Computed values

Q: What does r2SCAN+rVV10 give for Tl₂MgSnSe₄ (I-42m, tetragonal)?
A: The conduction-band effective mass is 0.40 mₑ.

Task: estimate the r2SCAN+U result for LiCr(CO3)(SO4) (P21).
Answer: conduction-band effective mass 1.30 mₑ

Task: estimate the r2SCAN+U result for BaPbNiF6 (P3).
Answer: conduction-band effective mass 5.70 mₑ

Task: estimate the r²SCAN result for K₄Li₂AlGaP₄ (I222, orthorhombic).
Answer: conduction-band effective mass 0.68 mₑ